DFT results

junction between Cd0.5Hg0.5Te and Mg0.875Cd0.125Te, pseudomorphic on Cd0.25Mg0.75Te(110); HSE06 + SOC; electron barrier from the first layer into the second: 1.376 eV; hole barrier from the first layer into the second: 0.884 eV; calculated first layer's gap: 0.429 eV; calculated second layer's gap: 2.689 eV
junction between Cd0.4375Zn0.5625S and ZnSe, pseudomorphic on ZnSe(001); HSE06 + SOC; electron barrier from the first layer into the second: 0.318 eV; hole barrier from the first layer into the second: -0.596 eV; calculated first layer's gap: 2.601 eV; calculated second layer's gap: 2.323 eV
junction between In0.0625Al0.4375Ga0.5Sb and GaSb, pseudomorphic on Al0.9375Ga0.0625Sb(001); HSE06 + SOC; electron barrier from the first layer into the second: -0.396 eV; hole barrier from the first layer into the second: -0.231 eV; calculated first layer's gap: 1.104 eV; calculated second layer's gap: 0.477 eV
junction between La0.5Bi0.5Al0.75Sc0.25O3 and NaNb0.25Ta0.75O3, pseudomorphic on NaNb0.25Ta0.75O3(001); a dielectric-dependent hybrid + SOC (remark: this method failed a lab check: barrier for electrons); electron barrier from the first layer into the second: -0.476 eV
junction between AlP and Al0.625In0.375P, pseudomorphic on GaAs(110); HSE06 + SOC; electron barrier from the first layer into the second: 0.236 eV; hole barrier from the first layer into the second: -0.093 eV; calculated first layer's gap: 2.049 eV; calculated second layer's gap: 2.192 eV
junction between BaTi0.25Zr0.75O3 and PbSnO3, pseudomorphic on PbSnO3(001); a dielectric-dependent hybrid + SOC (remark: this method failed a lab check: barrier for electrons); electron barrier from the first layer into the second: -0.658 eV
AlAs0.75Sb0.25/Al0.5Ga0.5As0.9375Sb0.0625 on GaAs(001); HSE06 + SOC; electron barrier from the first layer into the second: 0.324 eV; hole barrier from the first layer into the second: 0.063 eV; calculated first layer's gap: 1.406 eV; calculated second layer's gap: 1.793 eV
junction between β-In0.5Al0.5GaO3 and β-Ga1.75Al0.25O3, pseudomorphic on β-Ga1.75Al0.25O3(010); a dielectric-dependent hybrid + SOC; electron barrier from the first layer into the second: 0.392 eV; calculated first layer's gap: 4.691 eV; calculated second layer's gap: 5.310 eV
β-Ga2O3/β-In0.5Ga1.5O3 on β-In0.25Ga1.75O3(−201); a dielectric-dependent hybrid + SOC; electron barrier from the first layer into the second: -0.040 eV; calculated first layer's gap: 4.803 eV; calculated second layer's gap: 4.544 eV
junction between In0.5625Al0.4375As0.5Sb0.5 and AlSb, pseudomorphic on GaP0.0625Sb0.9375(001); HSE06 + SOC; electron barrier from the first layer into the second: 0.514 eV; hole barrier from the first layer into the second: -0.047 eV; calculated first layer's gap: 0.922 eV; calculated second layer's gap: 1.389 eV
junction between KNbO3 and LaScO3, pseudomorphic on PbTiO3(001); a dielectric-dependent hybrid + SOC (remark: this method failed a lab check: barrier for electrons); electron barrier from the first layer into the second: 3.33 eV
MgS/Zn0.25Mg0.75S on GaAs(001); HSE06 + SOC; electron barrier from the first layer into the second: -0.159 eV; hole barrier from the first layer into the second: -0.319 eV; calculated first layer's gap: 4.534 eV; calculated second layer's gap: 4.055 eV
AlAs0.8125Sb0.1875/AlAs0.1875Sb0.8125 on AlAs0.5Sb0.5(001); HSE06 + SOC; electron barrier from the first layer into the second: 0.284 eV; hole barrier from the first layer into the second: -0.484 eV; calculated first layer's gap: 1.45 eV; calculated second layer's gap: 1.25 eV
junction between Al0.0625In0.9375P and InP0.5625As0.4375, pseudomorphic on InP(110); HSE06 + SOC; electron barrier from the first layer into the second: -0.215 eV; hole barrier from the first layer into the second: -0.333 eV; calculated first layer's gap: 1.468 eV; calculated second layer's gap: 0.919 eV
junction between Ga0.375Al0.625N and Ga0.5Al0.5N, pseudomorphic on GaN(10−10); HSE06 + SOC; electron barrier from the first layer into the second: -0.145 eV; calculated first layer's gap: 4.29 eV; calculated second layer's gap: 3.98 eV
junction between BaSnO3 and Sr0.5Pb0.5Zr0.25Sn0.75O3, pseudomorphic on Sr0.5Pb0.5Zr0.25Sn0.75O3(001); a dielectric-dependent hybrid + SOC (remark: this method failed a lab check: barrier for electrons); electron barrier from the first layer into the second: 2.055 eV